Calculated properties

[r2SCAN] Hf₄CuGe₄ in C2/m: cell volume V (Z = 2) = 312.8 Å³, volume per atom = 17.38 Å³
[PBEsol] SrAu₄Bi₄ in I4/m: unit cell volume (Z = 2) = 476.5 Å³
[PBEsol+D4] GaAlNAs in Pmn21: volume of the conventional unit cell = 125.5 Å³, number of formula units Z = 2, volume per atom = 15.69 Å³
[r2SCAN+U] CuCoTeO6 in Pc: unit cell volume = 179.6 Å³, number of formula units Z = 2
[PBEsol] Fe3Co3Cd2C2 in P4mm: unit cell volume = 109.9 Å³, number of atoms in the cell = 10
[PBE] AuGaGeTe₄ in C2: volume of the unit cell (Z = 2) = 445.8 Å³
[MACE-MPA-0 (machine-learned potential)] BaMg₂S₃ in Immm: unit cell volume (Z = 2) = 284.0 Å³
[r2SCAN] Pd8GaTe2 in P-1: unit cell volume = 183.1 Å³, number of atoms in the cell = 11